Calculations on BiScO₃ (R3c) with full matrix elements in PBEsol, on HSE06's bands yield an electron mobility calculated with full electron–phonon matrix elements of 27 cm² V⁻¹ s⁻¹.